Computed values

According to r²SCAN+rVV10, monoclinic CeAu2Cl6 in C2/c has a Ce 5d contribution to N(E_F) in states per eV per Ce atom of 0.007, a Ce 4f contribution to N(E_F) in states per eV per Ce atom of 2.90, an Au 5d contribution to N(E_F) in states per eV per Au atom of 0.37 and a Cl 3p contribution to N(E_F) in states per eV per Cl atom of 0.068. At the r²SCAN+rVV10 level, Rb2Hg2PuTe4 in C2/m shows a Hg 5d contribution to N(E_F) in states per eV per Hg atom of 0.005, a Pu 6d contribution to N(E_F) in states per eV per Pu atom of 0.037, a Pu 5f contribution to N(E_F) in states per eV per Pu atom of 2.29, a Te 5s contribution to N(E_F) in states per eV per Te atom of 0.007 and a Te 5p contribution to N(E_F) in states per eV per Te atom of 0.14. At the r2SCAN level, LaInGa in P3m1 shows a La 5d contribution to N(E_F) in states per eV per La atom of 0.90, a La 4f contribution to N(E_F) in states per eV per La atom of 0.064, an In 5s contribution to N(E_F) in states per eV per In atom of 0.011, an In 5p contribution to N(E_F) in states per eV per In atom of 0.23, a Ga 4s contribution to N(E_F) in states per eV per Ga atom of 0.013 and a Ga 4p contribution to N(E_F) in states per eV per Ga atom of 0.21. At the r2SCAN level, tetragonal TmCr4Al8 in I4/mmm shows a Tm 5d contribution to N(E_F) in states per eV per Tm atom of 0.42, a Cr 3d contribution to N(E_F) in states per eV per Cr atom of 0.43 and an Al 3p contribution to N(E_F) in states per eV per Al atom of 0.15. According to r2SCAN, triclinic Zr13Rh2 in P-1 has a Zr 4d contribution to N(E_F) in states per eV per Zr atom of 1.00 and a Rh 4d contribution to N(E_F) in states per eV per Rh atom of 0.37. At the r²SCAN+U level, monoclinic Ag2FeTeO6 in P21/c shows an Ag 4d contribution to N(E_F) in states per eV per Ag atom of 0.34, a Fe 3d contribution to N(E_F) in states per eV per Fe atom of 0.020, a Te 5s contribution to N(E_F) in states per eV per Te atom of 0.002, a Te 5p contribution to N(E_F) in states per eV per Te atom of 0.006 and an O 2p contribution to N(E_F) in states per eV per O atom of 0.12. According to r2SCAN, hexagonal CaPt2Zn3 in P6/mmm has a Ca 3d contribution to N(E_F) in states per eV per Ca atom of 0.40, a Pt 5d contribution to N(E_F) in states per eV per Pt atom of 0.17 and a Zn 3d contribution to N(E_F) in states per eV per Zn atom of 0.010. According to r2SCAN, tetragonal SrAu4As2 in P42/mnm has a Sr 4d contribution to N(E_F) in states per eV per Sr atom of 0.18, an Au 5d contribution to N(E_F) in states per eV per Au atom of 0.093, an As 4s contribution to N(E_F) in states per eV per As atom of 0.062 and an As 4p contribution to N(E_F) in states per eV per As atom of 0.33.